DFT results

We ran a constant relaxation time in r²SCAN with spin-orbit coupling on CsMgBi (space group P4/nmm, #129) (temperature: 300, doping: 20) and found that its Seebeck coefficient with 10²⁰ electrons per cm³ at 300 K from the bands alone is -60 μV/K and its Seebeck coefficient with 10²⁰ holes per cm³ at 300 K from the bands alone is 64 μV/K.